Calculated properties

Task: estimate the LDA result for Br5 Cl1 S1 Tl2 (I4mm).
Answer: ω_max(Γ) of the simulation cell 320.1 cm-1

Task: estimate the r2SCAN result for Heusler Fe2GaV.
Answer: ω_max(Γ) of the simulation cell 322.8 cm-1

Q: What does HSE06 give for Al1 As4 B1 Ga1 In1 (Pm)?
A: The ω_max(Γ) of the simulation cell is 583.5 cm-1 and the energy relative to the composition-weighted average of In2GaBAs4 and Al2GaBAs4 in their Pmm2 forms is 3.887 meV per atom.

Task: estimate the r2SCAN result for Ge1 O6 Si2 (Cc).
Answer: ω_max(Γ) of the simulation cell 1150 cm-1 and energy relative to the composition-weighted average of SiO2 and GeO2 in their C2/c forms 9.177 meV per atom

Q: What does r2SCAN give for GdRbS2 (R-3m)?
A: The ω_max(Γ) of the simulation cell is 266.5 cm-1 and the maximum site-projected spin moment is 7.003 Bohr magnetons.

Task: estimate the PBEsol result for BiScO3 (R3c).
Answer: ω_max(Γ) of the simulation cell 650.2 cm-1

Task: estimate the PET-OMat-S (machine-learned potential) result for ordered SnS0.4Se0.6 (Immm).
Answer: ω_max(Γ) of the simulation cell 179.1 cm-1

Q: What does SevenNet-l3i5 (machine-learned potential) give for Cl5 Cs1 F1 Tc1 Tl1 (P4_2mc)?
A: The ω_max(Γ) of the simulation cell is 517.6 cm-1 and the total-energy difference E − E(ordered Imm2) is 0.377 meV per atom.